DFT results

[r2SCAN] Ir₄CaP₃ (space group P4/mmm): absorption cross section per particle volume (C_abs/V) for a small sphere immersed in water, 400 to 700 nm = 12 μm²/μm³, absorption cross section per particle volume (C_abs/V) for a small sphere immersed in water, 700 to 1350 nm = 4.4 μm²/μm³
[r2SCAN] Ga₂SiO₄F₂ (space group Pnma), at 600 K: frequency at 50% cumulative lattice thermal conductivity for 100 nm grains = 87 cm⁻¹, frequency at 90% cumulative lattice thermal conductivity for 100 nm grains = 239 cm⁻¹
[r2SCAN] HfScB₄ (space group P6/mmm): formation enthalpy = -1.00 eV per atom
[r2SCAN+rVV10] InAgRb₂Br₆ (space group P2₁/c): formation enthalpy = -1.32 eV per atom
[r2SCAN+rVV10] ScPSe₄ (space group P-1): elastic stiffness C24 = -2.1 GPa, elastic stiffness C25 = 0.3 GPa, elastic stiffness C26 = 0.3 GPa, elastic stiffness C34 = 3.4 GPa, elastic stiffness C35 = 0.4 GPa, elastic stiffness C36 = 1.3 GPa
[r2SCAN+SOC] In₅AgSe₄S₄ (space group P-42m) (remark: The undoped crystal's own electrons and holes change the coefficient by 10 μV/K or more up to 10¹⁸ per cm³ at 600 K and up to 10¹⁹ at 900 K, and the second set's often at heavier doping and lower temperature too. Those values, of which some even have their sign reversed, hang on the gap, and on giving electrons and holes the same relaxation time. r2SCAN usually makes a gap too narrow. HSE06 gives these bands a gap of 1.21 eV): intrinsic charge-carrier density (n_i, 600 K) = 7.9e+16 per cm³, intrinsic charge-carrier density (n_i, 900 K) = 1.2e+18 per cm³
[r2SCAN] SnPtCe (space group Pnma): size of the spin moment per cerium atom with spin-orbit interaction included = 0.91 μ_B
[r2SCAN+rVV10] Zn₂CuCoMgAs₃ (space group P-3m1): cell volume per atom = 17.8 Å³ per atom
[r2SCAN+rVV10] CdZnSe2 (space group R3m), self-trapped electron (remark: no self-trapped carrier was found): energy gain of the trapped state over the delocalized state = 0.00 eV
[r2SCAN] PdRhScSb (space group F-43m): mean net atomic charge of Sc from Bader analysis = 1.59 e, mean net atomic charge of Rh from Bader analysis = -0.93 e, mean net atomic charge of Pd from Bader analysis = -0.66 e, mean net atomic charge of Sb from Bader analysis = 0.00 e
[r2SCAN+rVV10] TiO₂(112) [I4₁/amd]/Cu₂WS₄(001): work of interfacial separation = 0.296 J m-2, d_min (film–substrate) = 2.96 Å, interface dipole = 0.540 eV
[rev-vdW-DF2] BiTeCl (space group P63mc), sheet, 2 layers: energy of cleavage = 0.31 J m-2